Ba2AgAu6Sn [C2/m] / r²SCAN / E_above_hull: 80 meV atom⁻¹ / atomization energy per atom: 3.56 eV per atom / N(EF): 0.33 per eV per atom / band value of the electronic specific heat coefficient: 7.8 mJ/(mol K²) / D_calc: 10.69 g/cm³ / ΔHf (incl. SOC): -0.476 eV per atom
monoclinic AgYGe2 [P2_1/m, #11] / r²SCAN / E_above_hull: 94 meV atom⁻¹ / atomization energy per atom: 4.13 eV per atom / N(EF): 0.19 per eV per atom / band value of the electronic specific heat coefficient: 1.80 mJ/(mol K²) / D_calc: 6.98 g/cm³
Y2ZrSi2 [P4/mbm] / r²SCAN / E_above_hull: 83 meV atom⁻¹ / atomization energy per atom: 5.43 eV per atom / N(EF): 0.49 per eV per atom / band value of the electronic specific heat coefficient: 5.75 mJ/(mol K²) / D_calc: 4.83 g/cm³
tetragonal RuSrSb2 [P4/nmm, #129] / r2SCAN+rVV10 / E_above_hull: 79 meV atom⁻¹ / atomization energy per atom: 4.18 eV per atom / N(EF): 0.39 per eV per atom / band value of the electronic specific heat coefficient: 3.72 mJ/(mol K²) / D_calc: 6.85 g/cm³ / ΔHf (incl. SOC): -0.618 eV per atom
monoclinic Y6CAs2 [P2_1/c, #14] / r²SCAN / E_above_hull: 24 meV atom⁻¹ / atomization energy per atom: 5.15 eV per atom / N(EF): 0.41 per eV per atom / band value of the electronic specific heat coefficient: 8.82 mJ/(mol K²) / D_calc: 5.15 g/cm³
hexagonal AlHf2 [P6_3/mmc, #194] / r²SCAN / E_above_hull: 37 meV atom⁻¹ / atomization energy per atom: 5.75 eV per atom / N(EF): 0.77 per eV per atom / band value of the electronic specific heat coefficient: 5.43 mJ/(mol K²) / D_calc: 10.77 g/cm³ / ΔHf (incl. SOC): -0.310 eV per atom [measured: AlHf2 (I4/mcm): density = 10.283 g/cm³ (X-ray)]
monoclinic Al4Ca3Si2 [C2/m, #12] / r²SCAN / E_above_hull: 41 meV atom⁻¹ / atomization energy per atom: 3.70 eV per atom / N(EF): 0.31 per eV per atom / band value of the electronic specific heat coefficient: 6.57 mJ/(mol K²) / D_calc: 2.25 g/cm³
orthorhombic RhScP [Pnma, #62] / r²SCAN / E_above_hull: 0.0 meV atom⁻¹ / atomization energy per atom: 5.68 eV per atom / N(EF): 0.64 per eV per atom / band value of the electronic specific heat coefficient: 4.53 mJ/(mol K²) / D_calc: 6.56 g/cm³
MnFe3P4 [Pm] / r²SCAN / E_above_hull: 23 meV atom⁻¹ / atomization energy per atom: 4.30 eV per atom / N(EF): 0.42 per eV per atom / band value of the electronic specific heat coefficient: 7.92 mJ/(mol K²) / D_calc: 6.23 g/cm³
HfZrPt [Fmmm] / r²SCAN / E_above_hull: 19 meV atom⁻¹ / atomization energy per atom: 6.73 eV per atom / N(EF): 0.83 per eV per atom / band value of the electronic specific heat coefficient: 5.88 mJ/(mol K²) / D_calc: 12.84 g/cm³ / ΔHf (incl. SOC): -0.827 eV per atom
Li4RhH4 [I4/m] / r²SCAN / E_above_hull: 0.0 meV atom⁻¹ / atomization energy per atom: 2.80 eV per atom / N(EF): 0.13 per eV per atom / band value of the electronic specific heat coefficient: 2.61 mJ/(mol K²) / D_calc: 2.81 g/cm³ [measured: density = 2.707 g/cm³ (tetragonal, single crystal, single-crystal X-ray diffraction)]
monoclinic CuPd5Ge [C2/c, #15] / r²SCAN / E_above_hull: 33 meV atom⁻¹ / atomization energy per atom: 4.30 eV per atom / N(EF): 0.37 per eV per atom / band value of the electronic specific heat coefficient: 6.16 mJ/(mol K²) / D_calc: 10.73 g/cm³
orthorhombic SnGe2Te3 [Immm, #71] / r2SCAN+rVV10 / E_above_hull: 47 meV atom⁻¹ / atomization energy per atom: 3.28 eV per atom / N(EF): 0.006 per eV per atom / band value of the electronic specific heat coefficient: 0.084 mJ/(mol K²) / D_calc: 6.38 g/cm³ / ΔHf (incl. SOC): -0.084 eV per atom
monoclinic ZrHf [C2/m, #12] / r²SCAN / E_above_hull: 35 meV atom⁻¹ / atomization energy per atom: 6.01 eV per atom / N(EF): 0.70 per eV per atom / band value of the electronic specific heat coefficient: 3.30 mJ/(mol K²) / D_calc: 9.77 g/cm³ / ΔHf (incl. SOC): 0.011 eV per atom
BaSr2BiN [P4/mmm] / r2SCAN+rVV10 / E_above_hull: 45 meV atom⁻¹ / atomization energy per atom: 3.75 eV per atom / N(EF): 0.016 per eV per atom / band value of the electronic specific heat coefficient: 0.20 mJ/(mol K²) / D_calc: 5.92 g/cm³ / ΔHf (incl. SOC): -1.044 eV per atom
cubic Ru6Pa2P [Fm-3m, #225] / r²SCAN / E_above_hull: 0.0 meV atom⁻¹ / atomization energy per atom: 6.60 eV per atom / N(EF): 0.48 per eV per atom / band value of the electronic specific heat coefficient: 10.17 mJ/(mol K²) / D_calc: 12.54 g/cm³ / ΔHf (incl. SOC): -0.634 eV per atom
TmMn2 [P63/mmc] / r²SCAN / E_above_hull: 10 meV atom⁻¹ / N(EF): 0.73 per eV per atom / band value of the electronic specific heat coefficient: 5.19 mJ/(mol K²) / D_calc: 8.03 g/cm³ / net moment of the non-4f electrons: 0.00 μB per formula unit
Ti5Co6Pd [Cmmm] / r²SCAN / E_above_hull: 54 meV atom⁻¹ / atomization energy per atom: 4.99 eV per atom / N(EF): 0.52 per eV per atom / band value of the electronic specific heat coefficient: 14.6 mJ/(mol K²) / D_calc: 7.38 g/cm³
La2RhPd2 [Amm2] / r²SCAN / E_above_hull: 69 meV atom⁻¹ / atomization energy per atom: 5.08 eV per atom / N(EF): 0.51 per eV per atom / band value of the electronic specific heat coefficient: 6.00 mJ/(mol K²) / D_calc: 8.67 g/cm³
Sr2RhIrGa4 [Amm2] / r²SCAN / E_above_hull: 44 meV atom⁻¹ / atomization energy per atom: 4.07 eV per atom / N(EF): 0.47 per eV per atom / band value of the electronic specific heat coefficient: 8.96 mJ/(mol K²) / D_calc: 7.28 g/cm³ / ΔHf (incl. SOC): -0.628 eV per atom
tetragonal Pd3IrSc2Si4 [P-4m2, #115] / r²SCAN / E_above_hull: 75 meV atom⁻¹ / atomization energy per atom: 5.45 eV per atom / N(EF): 0.38 per eV per atom / band value of the electronic specific heat coefficient: 9.0 mJ/(mol K²) / D_calc: 7.44 g/cm³ / ΔHf (incl. SOC): -0.830 eV per atom
hexagonal Zn6Ba2Ge3 [P-62m, #189] / r²SCAN / E_above_hull: 39 meV atom⁻¹ / atomization energy per atom: 2.59 eV per atom / N(EF): 0.23 per eV per atom / band value of the electronic specific heat coefficient: 5.9 mJ/(mol K²) / D_calc: 6.22 g/cm³
ScNiPdAu [I-4m2] / r²SCAN / E_above_hull: 110 meV atom⁻¹ / atomization energy per atom: 4.65 eV per atom / N(EF): 0.37 per eV per atom / band value of the electronic specific heat coefficient: 3.48 mJ/(mol K²) / D_calc: 10.97 g/cm³ / ΔHf (incl. SOC): -0.610 eV per atom
orthorhombic Ir2TiMg2 [Cmmm, #65] / r²SCAN / E_above_hull: 54 meV atom⁻¹ / atomization energy per atom: 5.11 eV per atom / N(EF): 0.31 per eV per atom / band value of the electronic specific heat coefficient: 3.60 mJ/(mol K²) / D_calc: 9.28 g/cm³ / ΔHf (incl. SOC): -0.627 eV per atom
La2Sc4Sn3O2 [I4/mmm] / r²SCAN / E_above_hull: 56 meV atom⁻¹ / atomization energy per atom: 5.29 eV per atom / N(EF): 0.33 per eV per atom / band value of the electronic specific heat coefficient: 8.6 mJ/(mol K²) / D_calc: 5.66 g/cm³ / ΔHf (incl. SOC): -1.707 eV per atom
tetragonal Mn3YSr2O8 [P4/mmm, #123] / r2SCAN+U / E_above_hull: 16 meV atom⁻¹ / N(EF): 0.10 per eV per atom / band value of the electronic specific heat coefficient: 3.4 mJ/(mol K²) / D_calc: 5.41 g/cm³
tetragonal TaTiC2 [P4/mmm, #123] / r²SCAN / E_above_hull: 0.0 meV atom⁻¹ / atomization energy per atom: 7.87 eV per atom / N(EF): 0.29 per eV per atom / band value of the electronic specific heat coefficient: 2.68 mJ/(mol K²) / D_calc: 9.85 g/cm³ / ΔHf (incl. SOC): -0.901 eV per atom
orthorhombic Zr3As2 [Pnma, #62] / r²SCAN / E_above_hull: 0.0 meV atom⁻¹ / atomization energy per atom: 5.76 eV per atom / N(EF): 0.52 per eV per atom / band value of the electronic specific heat coefficient: 6.10 mJ/(mol K²) / D_calc: 6.96 g/cm³
CePd2As2 [I4/mmm] / r²SCAN / E_above_hull: 28 meV atom⁻¹ / atomization energy per atom: 4.52 eV per atom / N(EF): 0.31 per eV per atom / band value of the electronic specific heat coefficient: 3.65 mJ/(mol K²) / D_calc: 8.69 g/cm³
orthorhombic Al2NiY [Cmcm, #63] / r²SCAN / E_above_hull: 0.0 meV atom⁻¹ / atomization energy per atom: 4.67 eV per atom / N(EF): 0.38 per eV per atom / band value of the electronic specific heat coefficient: 3.56 mJ/(mol K²) / D_calc: 4.72 g/cm³
tetragonal PdNb6Ta [I4/mmm, #139] / r²SCAN / E_above_hull: 50 meV atom⁻¹ / atomization energy per atom: 6.39 eV per atom / N(EF): 0.75 per eV per atom / band value of the electronic specific heat coefficient: 14.08 mJ/(mol K²) / D_calc: 9.96 g/cm³ / ΔHf (incl. SOC): -0.061 eV per atom
orthorhombic BiSnIn2 [Pmmn, #59] / r2SCAN+rVV10 / E_above_hull: 33 meV atom⁻¹ / atomization energy per atom: 2.81 eV per atom / N(EF): 0.41 per eV per atom / band value of the electronic specific heat coefficient: 3.88 mJ/(mol K²) / D_calc: 8.29 g/cm³ / ΔHf (incl. SOC): 0.010 eV per atom